{"formula": "trigonal SbCuS2", "sg": "No. 156", "xc": "r2SCAN meta-GGA", "heat of formation [eV per atom]": -0.25, "lab value": "SbCuS2 (Pnma): formation enthalpy = -119 kJ/mol (298 K, EMF)"}